DFT results

Formula & Space group & Functional & Remark & Result \\
\hline
RbSb(BF4)F3 & No. 4 & r²SCAN & - & total spin moment per formula unit 0.00 μB \\
NaSmS2 & R-3m & r²SCAN & 4f moments left out & net magnetic moment 0.00 μB/formula unit \\
Ac4NiMn3O12 & No. 148 & HSE06 & - & magnetic moment 13.0 μB per formula unit \\
CdLa2MnO6 & No. 148 & PBEsol+SOC & another spin order may be lower & total magnetic moment per formula unit 3.00 Bohr magnetons \\